First-principles data

Sr<sub>3</sub>YFe<sub>4</sub>Sn<sub>12</sub> (Pm-3n), double counting: fixed, bands: pbesol, kelvin: 600 by PBEsol+DMFT at 600 K with a fixed double counting => spectral weight on magnetic ions normalised to the total at the poorer edge of the DMFT energy gap, assigned 0 if there is no gap or a broad band sets it 0.00 %
cubic RuAl (100)/tetragonal Cu<sub>2</sub>ZnSiTe<sub>4</sub> (001) by r2SCAN+rVV10 (remark: this method failed a lab check: work of separation) => W<sub>sep</sub> 2.89 J m-2
LaNi<sub>3</sub>In<sub>6</sub> (Pmmn), (011) slab, terminated by La over In by DFT (r2SCAN) => outward displacement of the outermost La atoms relative to the slab centre -0.29 Å
Co<sub>3</sub>NiAl<sub>4</sub> (Im-3m) by MS-B86bl (remark: doubtful) => ΔE<sub>f</sub> -0.6 eV atom⁻¹
K2CuVTe4 (Fddd) by r2SCAN+rVV10 => 5s-projected electron count per Te site in the occupied bands 1.8, tellurium 5s band centre (filled states only, valence band top at zero) -10.69 eV, 5p-projected electron count per Te site in the occupied bands 4.7, tellurium 5p band centre (filled states only, valence band top at zero) -2.18 eV
La6AuIn2 (P-62m) by DFT (r2SCAN) => 5d-projected electron count per La site in the occupied bands 2.2, centre of gravity of the occupied La 5d states with respect to the Fermi energy -1.19 eV, 4f-projected electron count per La site in the occupied bands 0.1, centre of gravity of the occupied La 4f states with respect to the Fermi energy -0.88 eV, 5d-projected electron count per Au site in the occupied bands 9.4, centre of gravity of the occupied Au 5d states with respect to the Fermi energy -5.10 eV
NaSrCu (Cmcm) by DFT (r2SCAN) => fraction of the positive contribution to thermal expansion canceled by modes with negative Grüneisen parameters at 300 K (r2SCAN) 1 %, direction-averaged CLTE at 300 K (full QHA with r2SCAN) 37.0 ×10⁻⁶ K⁻¹, tensile modulus × squared mean CLTE (300 K, r2SCAN) 19.7 J/(m³ K²)
ZnAl2TeSe3 (P1), electrons by r2SCAN + spin-orbit coupling => Seebeck coefficient (1e+18 cm⁻³ doping, 900 K) -533 μV K⁻¹, Seebeck coefficient (1e+19 cm⁻³ doping, 900 K) -341 μV K⁻¹, Seebeck coefficient (1e+20 cm⁻³ doping, 900 K) -185 μV K⁻¹
Zn3FeCr8S16 (R3m), at 600 K by DFT (r2SCAN) => median phonon MFP for thermal transport 66 nm, median group velocity v<sub>g</sub> of the heat carriers 3.2 km s⁻¹, median lifetime of heat-carrying phonons 14 ps
IrNiCu (I4mm) by DFT (PBEsol) => lowest Γ-point phonon frequency excluding acoustic modes (imaginary reported as negative) 142.8 cm⁻¹
YSn2TaN4 (P-3m1) by r2SCAN+rVV10 => total magnetic moment per atom 0.0 μB per atom
Gd<sub>6</sub>NiTe<sub>2</sub> (P-62m) by r2SCAN+rVV10 => Gd-projected mean phonon frequency 89 cm⁻¹, Ni-projected mean phonon frequency 113 cm⁻¹, Te-projected mean phonon frequency 106 cm⁻¹
KNb3O8 (Cmcm) by DFT (r2SCAN) => electric field gradient V<sub>zz</sub> at K -1.72 ×10²¹ V/m², EFG asymmetry parameter η at the K site 0.05, K NQCC (absolute value) 2.50 MHz, K NQR frequency ν<sub>NQR</sub> (highest line) 1.25 MHz
beta-Lu<sub>2</sub>Si<sub>2</sub>O<sub>7</sub>, point defect Ta<sub>Lu</sub>, 1-in-6 replacement by MACE-MPA-0 (machine-learned potential) => substitution energy E<sub>sub</sub> 4.7 eV
RbNaTe (P4/nmm) by PET-OMat-S (machine-learned potential) => volume 38 Å³ per atom
SrHg<sub>2</sub>Ge<sub>2</sub> (I4/mmm) by rev-vdW-DF2 => lowest Γ-point phonon frequency excluding acoustic modes (imaginary reported as negative) -28.83 cm⁻¹
PdIrTe<sub>3</sub> (Cmc2<sub>1</sub>) by DFT (r2SCAN) => average QTAIM atomic volume of Pd 18.2 Å3, average QTAIM atomic volume of Ir 20.9 Å3, average QTAIM atomic volume of Te 26.1 Å3
GaAs0.375P0.625/GaP on GaAs0.25P0.75(001) by HSE06 + spin-orbit coupling => conduction band offset of the second layer with respect to the first layer -0.145 eV, valence band offset of the first layer with respect to the second layer 0.216 eV, calculated band gap E<sub>g</sub> of the first layer 2.004 eV, calculated band gap E<sub>g</sub> of the second layer 2.075 eV
CoNi<sub>4</sub>Be (P4/mmm) by OFR2 (remark: the magnetic order is undecided) => maximum atomic magnetic moment μ<sub>max</sub> 1.83 μB, magnetization 0.00 T, abs(P(E<sub>F</sub>)) 0.00 %, ferromagnetic stabilization energy relative to the lowest competing magnetic order -3 meV per magnetic atom
Ti2Co2Sn (R-3m) by DFT (r2SCAN) => magnetic ordering (Curie) temperature 450 K, mean-field ordering temperature 607 K, asymptotic Curie temperature 607 K, total magnon bandwidth W<sub>mag</sub> 432 meV
TiCo<sub>8</sub> (I4/mmm) by SevenNet-0 (machine-learned potential) => K<sub>0</sub> 140 GPa
tetragonal Pt<sub>2</sub>Si (112)/cubic BeS (110) by r2SCAN+rVV10 (remark: this method failed a lab check: work of separation) => W<sub>sep</sub> 0.811 J m-2
beta-Sn, ε_[100] = +0.5%, uniaxial by hybrid DFT (HSE06) => lowest Γ-point phonon frequency excluding acoustic modes (imaginary reported as negative) 46.82 cm⁻¹
SnPt<sub>2</sub>SSe<sub>5</sub> (Cm) by HSE06+D3(BJ) => calculated bandgap 1.0 eV